| formula | space group | theory | calculated band gap [eV] |
|---|---|---|---|
| MoNF3 | P-1 | HSE06 | 3.76 |